* K₆CaTeSe₃ (P6₃mc), element: K: r²SCAN+rVV10, harmonic root-mean-square displacement of K along one axis at 298 K by r2SCAN 0.180 Å